CdAl4As4Se (R3m), conduction electrons; HSE06 with spin–orbit coupling; thermopower S with 1e+18 carriers/cm³ at 600 K -565 uV/K; thermopower S with 1e+19 carriers/cm³ at 600 K -368 uV/K; thermopower S with 1e+20 carriers/cm³ at 600 K -183 uV/K; thermopower S with 1e+21 carriers/cm³ at 600 K -51 uV/K
Hf2TiNi2Pd2As4 (Pm), holes; r2SCAN with spin–orbit coupling (remark: The undoped crystal's own electrons and holes change the coefficient by 10 μV/K or more up to 10²⁰ per cm³ at 300 K, up to 10²¹ at 600 K and up to 10²¹ at 900 K, and the second set's often at heavier doping and lower temperature too. Those values, of which some even have their sign reversed, hang on the overlap, and on giving electrons and holes the same relaxation time. r2SCAN can close a real gap. HSE06 gives these bands no gap); thermopower S with 1e+18 carriers/cm³ at 600 K 0 uV/K; thermopower S with 1e+19 carriers/cm³ at 600 K 1 uV/K; thermopower S with 1e+20 carriers/cm³ at 600 K 11 uV/K; thermopower S with 1e+21 carriers/cm³ at 600 K 49 uV/K
Sr3B2S6 (C2/c), p-type transport; HSE06 with spin–orbit coupling; thermopower S with 1e+18 carriers/cm³ at 600 K 695 uV/K; thermopower S with 1e+19 carriers/cm³ at 600 K 497 uV/K; thermopower S with 1e+20 carriers/cm³ at 600 K 298 uV/K; thermopower S with 1e+21 carriers/cm³ at 600 K 108 uV/K
ScSbSe3 (R3m), conduction electrons; r2SCAN with spin–orbit coupling (remark: The undoped crystal's own electrons and holes change the coefficient by 10 μV/K or more up to 10¹⁸ per cm³ at 900 K, and the second set's often at heavier doping and lower temperature too. Those values hang on the gap, and on giving electrons and holes the same relaxation time. r2SCAN usually makes a gap too narrow. HSE06 gives these bands a gap of 0.98 eV); thermopower S with 1e+18 carriers/cm³ at 600 K -558 uV/K; thermopower S with 1e+19 carriers/cm³ at 600 K -363 uV/K; thermopower S with 1e+20 carriers/cm³ at 600 K -193 uV/K; thermopower S with 1e+21 carriers/cm³ at 600 K -107 uV/K